Task: estimate the DFT-r2SCAN result for LaZrCo2Si2 (space group P-3m1) (-3% biaxial strain in the (0001) plane).
Answer: lowest optical phonon at the zone centre (negative if imaginary) 84.48 cm⁻¹

Task: estimate the DFT-HSE06 result for cubic Cu₃Ti (space group #225) (constrained to the VCu₃ lattice).
Answer: lowest optical phonon at the zone centre (negative if imaginary) 170.5 cm⁻¹

Q: What does PET-OMat-S (machine-learned potential) give for In3GaP3Sb (space group R3m) (-1.5% uniaxial strain along [1-100])?
A: The lowest optical phonon at the zone centre (negative if imaginary) is 37.00 cm⁻¹.

Task: estimate the DFT-r2SCAN result for tetragonal Rh₂TiNb₃ (space group #99) (constrained to the Hf₃TiRh₂ lattice).
Answer: lowest optical phonon at the zone centre (negative if imaginary) 46.36 cm⁻¹

Task: estimate the DFT-r2SCAN result for orthorhombic La₃NAs₂ (space group #71).
Answer: lowest optical phonon at the zone centre (negative if imaginary) -170.9 cm⁻¹

Task: estimate the PET-OMAD-S (machine-learned potential) result for triclinic Hg₂SiSeS₃ (space group #1).
Answer: lowest optical phonon at the zone centre (negative if imaginary) 39.20 cm⁻¹

Task: estimate the DFT-r2SCAN result for tetragonal RuCo₂Si₂ (space group #139) (under biaxial strain of +2% in the (001) plane).
Answer: lowest optical phonon at the zone centre (negative if imaginary) 22.71 cm⁻¹

Q: What does DFT-PBEsol give for monoclinic RuGe₂ (space group #12) (uniaxially strained by -0.5% along [100])?
A: The lowest optical phonon at the zone centre (negative if imaginary) is 120.7 cm⁻¹.

Task: estimate the MACE-MPA-0 (machine-learned potential) result for cubic GaAuYLi (space group #216).
Answer: lowest optical phonon at the zone centre (negative if imaginary) 114.0 cm⁻¹

Q: What does DFT-r2SCAN give for MnV2O4 (space group Fd-3m) (on the lattice of ZnV2O4) (remark: doubtful: the run may have ended in a false, metastable or unconverged electronic or spin state)?
A: The lowest optical phonon at the zone centre (negative if imaginary) is -1170 cm⁻¹.

Q: What does PET-MAD-S 1.6 (machine-learned potential) give for Zr2TiBi (space group Cmcm) (remark: doubtful: it relaxed to a cell whose proportions differ from the given one's by over 8%)?
A: The lowest optical phonon at the zone centre (negative if imaginary) is 43.52 cm⁻¹.

Task: estimate the DFT-PBEsol result for rhombohedral ordered AlP₀.₂Sb₀.₈ (space group #160) (under an applied pressure of 4.5 GPa).
Answer: lowest optical phonon at the zone centre (negative if imaginary) 33.01 cm⁻¹, mean lattice thermal conductivity at 300 K 14.58 W/(m K), lattice thermal conductivity across the c axis at 300 K 16.69 W/(m K) and mean lattice thermal conductivity at 300 K with a single isotope of each element 14.73 W/(m K)

Task: estimate the DFT-PBEsol result for β-diboron trioxide.
Answer: lowest optical phonon at the zone centre (negative if imaginary) 274.2 cm⁻¹, mean electronic relative permittivity 3.030 and long-wavelength refractive index (mean over directions) 1.741
In the lab, B2O3 (amorphous) shows a refractive index of 1.4637 (at 589 nm, fused glass).

Q: What does DFT-HSE06 give for rhombohedral Sn₂NiBa (space group #166)?
A: The lowest optical phonon at the zone centre (negative if imaginary) is 81.83 cm⁻¹.

Task: estimate the DFT-PBEsol result for trigonal AlGa₂P₂As (space group #164) (under an applied pressure of 6 GPa).
Answer: lowest optical phonon at the zone centre (negative if imaginary) 92.09 cm⁻¹

Q: What does MACE-MPA-0 (machine-learned potential) give for tetragonal CdPb₂SSe₂ (space group #107)?
A: The lowest optical phonon at the zone centre (negative if imaginary) is -34.31 cm⁻¹.

Q: What does SevenNet-0 (machine-learned potential) give for tetragonal Au₂K₃I (space group #123)?
A: The lowest optical phonon at the zone centre (negative if imaginary) is 26.86 cm⁻¹.

Task: estimate the DFT-PBEsol result for tetragonal ordered GaP₀.₄As₀.₆ (space group #119).
Answer: lowest optical phonon at the zone centre (negative if imaginary) 62.12 cm⁻¹, mean lattice thermal conductivity at 300 K 27.18 W/(m K), lattice thermal conductivity across the c axis at 300 K 31.14 W/(m K) and mean lattice thermal conductivity at 300 K with a single isotope of each element 27.74 W/(m K)

Q: What does DFT-HSE06 give for rhombohedral InCuSi₂O₆ (space group #155)?
A: The lowest optical phonon at the zone centre (negative if imaginary) is -42.80 cm⁻¹.

Task: estimate the DFT-HSE06 result for SrGaAlSe4 (space group P4/nbm).
Answer: lowest optical phonon at the zone centre (negative if imaginary) 50.02 cm⁻¹

Q: What does DFT-r2SCAN give for TiO2(B) (space group C2/m) (+0.5% uniaxial strain along [010])?
A: The lowest optical phonon at the zone centre (negative if imaginary) is 121.3 cm⁻¹, the mean electronic relative permittivity is 5.539 and the long-wavelength refractive index (mean over directions) is 2.353.
Measurements on unstrained TiO2 (phase not stated) find a refractive index of 2.9 (at 488 nm, 298 K). Measurements on unstrained TiO2 (rutile, P42/mnm) find an electronic permittivity of 7 (single crystal, direction not clearly stated).

Task: estimate the DFT-PBEsol result for Rb2NaCaF6 (space group Fm-3m) (at 12 GPa).
Answer: lowest optical phonon at the zone centre (negative if imaginary) -68.99 cm⁻¹

Q: What does DFT-PBEsol give for rhombohedral AuScF₆ (space group #148)?
A: The lowest optical phonon at the zone centre (negative if imaginary) is -189.1 cm⁻¹.

Task: estimate the PET-OMAD-S (machine-learned potential) result for InGa2B2As5 (space group R3m).
Answer: lowest optical phonon at the zone centre (negative if imaginary) 41.06 cm⁻¹

Task: estimate the DFT (LDA) result for tetragonal ordered Sn₀.₃₇₅Si₀.₆₂₅ (space group #121).
Answer: lowest optical phonon at the zone centre (negative if imaginary) 74.62 cm⁻¹

Task: estimate the DFT-HSE06 result for wurtzite-kesterite AZTS ((001) biaxial strain, ε∥ = +1.5%, ε⊥ = 0).
Answer: lowest optical phonon at the zone centre (negative if imaginary) 38.36 cm⁻¹

Q: What does DFT-PBEsol give for orthorhombic Ga₂AlNAs₂ (space group #44)?
A: The lowest optical phonon at the zone centre (negative if imaginary) is 63.69 cm⁻¹.

Q: What does PET-OMat-S (machine-learned potential) give for cubic HgKTlTe (space group #216)?
A: The lowest optical phonon at the zone centre (negative if imaginary) is 34.61 cm⁻¹.

Task: estimate the MACE-MPA-0 (machine-learned potential) result for hexagonal Nb₂CSb (space group #194) (constrained to the Hf₂CSb lattice).
Answer: lowest optical phonon at the zone centre (negative if imaginary) 34.55 cm⁻¹

Task: estimate the DFT-PBEsol result for orthorhombic RuTi₅ (space group #65) (uniaxially strained by +2% along [100]).
Answer: lowest optical phonon at the zone centre (negative if imaginary) 109.6 cm⁻¹

Q: What does DFT-HSE06 give for trigonal LaCaNaF₆ (space group #143)?
A: The lowest optical phonon at the zone centre (negative if imaginary) is 93.04 cm⁻¹.

Q: What does PET-MAD-S 1.6 (machine-learned potential) give for hexagonal titanium diboride (under biaxial strain of +2.4% in the (101̄0) plane)?
A: The lowest optical phonon at the zone centre (negative if imaginary) is 450.5 cm⁻¹.